BiCuO₂ [P6₃/mmc] was studied in HLE16, where its hole effective mass (harmonic mean over directions) equals 1.706 m0.
the interface between a-Sc₀.₈Si₀.₂O₁.₆ and Ge was studied in r2SCAN with hybrid band edges (remark: a learned potential made the glass; this method failed its lab check), where its ΔEc (Sc₀.₈Si₀.₂O₁.₆ relative to Ge) equals 3.012 eV and its ΔEv (hole barrier) equals 2.857 eV.
the β-Al₁.₂₅In₀.₂₅Ga₀.₅O₃–β-Ga₂O₃ heterointerface (substrate: β-Al₀.₅Ga₁.₅O₃(2̄01)) was studied in a dielectric-dependent hybrid + spin-orbit coupling, where its band offset CBM(β-Ga₂O₃) − CBM(β-Al₁.₂₅In₀.₂₅Ga₀.₅O₃) equals -0.762 eV, its theoretical Eg(β-Al₁.₂₅In₀.₂₅Ga₀.₅O₃) equals 6.019 eV and its theoretical Eg(β-Ga₂O₃) equals 5.163 eV.
Within r2SCAN+rVV10, orthorhombic Ca₂Sn(001)/tetragonal ZrO₂(001) is found to have a work of separation W_sep of 1.19 J/m2, a minimum atom–atom distance between film and substrate of 2.27 Å and an interface dipole potential step ΔV of -1.08 eV.
Within r2SCAN+rVV10, Ba2Pd2Zn [R-3m] is found to have an overall nucleus-to-nucleus thickness of the 2D sheet of 5.07 Å, a monolayer strain on release from the crystal of 0.6 %, a bulk interlayer spacing of 9.74 Å and a shortest interatomic distance between layers of 4.59 Å.
Within r2SCAN+rVV10 shifted to the HSE06 gap, Cs₂ThCl₈ [C2/m] is found to have a photon energy at which the direct absorption coefficient reaches 1 μm⁻¹ of 4.51 eV, a theoretical onset energy in excess of the band gap Eg of 0.11 eV, a photon energy at which the direct absorption coefficient reaches 10 μm⁻¹ of 4.67 eV, an α_direct at λ = 589 nm of 0.00 per μm and a theoretical maximum power conversion efficiency of a 0.5 μm thick solar cell from direct absorption of 0.0 %.
Within DFT-r2SCAN, Sr₃ZnPtO₆ [R3̄c] is found to have a dNN(Pt–O) of 2.03 Å, a dNN(Zn–O) of 2.19 Å and a dNN(Sr–O) of 2.47 Å.
A C atom occupying an Al site (C_Al) in a-LaAlO (atomic ratio La:Al:O = 20:20:60) was studied in DFT-HSE06 (remark: this method failed its lab check; a learned potential made the glass), where its site-to-site spread (1σ) of the (+1/0) transition level above the valence band maximum equals 0.23 eV, its site-to-site spread (1σ) of the (0/-1) transition level above the valence band maximum equals 0.35 eV and its site-to-site spread (1σ) of the (+1/-1) transition level above the valence band maximum equals 0.25 eV.
Within HSE06 + spin-orbit coupling, n-type conduction in brookite TiO₂ [Pbca] is found to have a S (300 K, doping 1e+18 cm⁻³) of -574 μV K⁻¹, a S (300 K, doping 1e+19 cm⁻³) of -377 μV K⁻¹, a S (300 K, doping 1e+20 cm⁻³) of -187 μV K⁻¹ and a S (300 K, doping 1e+21 cm⁻³) of -47 μV K⁻¹.
Within DFT-HSE06, BaGeTeO₆ [P3̄1c] is found to have a theoretical Eg (direct) of 5.17 eV, a bandgap calculated with spin–orbit coupling (SOC) of 5.05 eV and a theoretical Eg^dir (with SOC) of 5.15 eV.
Within r2SCAN with HSE06 band edges, a vanadium atom occupying a Cd lattice site in CdBeS₂ [I4̄2d] (growth conditions most conducive to defect formation) is found to have a defect formation enthalpy with the Fermi energy at midgap of 1.16 eV.
Within r2SCAN+rVV10, the (101̄0) face of EuAuSb [P6₃/mmc] (terminated by Au (out of AuSb), with Sb (out of AuSb) and 2 Eu beneath) is found to have a mean of the two principal surface stresses (tension positive) of -0.6 N/m.
Na₃ReF₈ [I4/mmm] was studied in DFT-r2SCAN, where its magnetic moment per atom equals 0.00 μB/atom.
Within DFT-r2SCAN, Nb₃W₂Mo₂ [P1̄] is found to have a W–W nearest-neighbor distance of 2.70 Å, a dNN(W–Mo) of 2.73 Å and a dNN(Nb–Mo) of 2.74 Å.
RbKMnF₆ [F4̄3m] was studied in r2SCAN+U shifted to the HSE06 gap, where its photon energy at which the direct absorption coefficient reaches 10 μm⁻¹ equals 6.63 eV, its α_direct at λ = 589 nm equals 0.00 per μm and its theoretical maximum power conversion efficiency of a 0.5 μm thick solar cell from direct absorption equals 0.0 %.
YMo₂Ge₂C [P4/mmm] was studied in DFT-r2SCAN, where its number of electrons in occupied 4p states per Ge atom equals 2.8, its band center ε_4p − EF of occupied Ge states equals -3.75 eV, its number of electrons in occupied 2p states per C atom equals 3.1 and its band center ε_2p − EF of occupied C states equals -4.34 eV.
Within DFT-r2SCAN, Fe₂Ni₅Ga [Fmmm] is found to have a density of states at the Fermi level of 0.61 per eV per atom.
Within DFT-r2SCAN, Sc₃Ag₂Zn₇ [R3̄m] is found to have a real permittivity ε′ at 633 nm of -5.7 and an imaginary dielectric function ε2(633 nm) of 8.5.
Within a dielectric-dependent hybrid + spin-orbit coupling, the KTaO₃–LaGa₀.₅Sc₀.₅O₃ heterointerface (substrate: SrHf₀.₅Ti₀.₅O₃(001)) (remark: this method failed a lab check: barrier for electrons) is found to have a band offset CBM(LaGa₀.₅Sc₀.₅O₃) − CBM(KTaO₃) of 2.825 eV.
Within DFT-r2SCAN, a neutral C interstitial defect (Cᵢ) in CaCu₇O₁₂ [Im3̄] (40-atom host supercell) is found to have a largest displacement magnitude among host-lattice atoms of 1.175 Å.
CaRh₄P₂ [P4₂/mnm] was studied in DFT-r2SCAN, where its dNN(Rh–P) equals 2.39 Å and its dNN(Ca–P) equals 2.86 Å.
Cd₂ZnSe₃ [Imm2] was studied in r2SCAN + spin-orbit coupling, where its intrinsic Seebeck coefficient at 600 K with DOS scattering equals -949 μV K⁻¹ and its intrinsic Seebeck coefficient at 900 K with DOS scattering equals -628 μV K⁻¹.
Within DFT-HSE06, β-Na₂U₂O₇ is found to have a theoretical Eg (direct) of 3.70 eV and a bandgap calculated with spin–orbit coupling (SOC) of 3.10 eV.
α-Li₃CrF₆ was studied in DFT-HSE06, where its high-frequency relative permittivity equals 2.14, its refractive index equals 1.46, its birefringence equals 0.030, its normal-incidence reflectance below the band gap equals 0.035 and its electronic polarisability equals 6.51 Å³ per formula unit.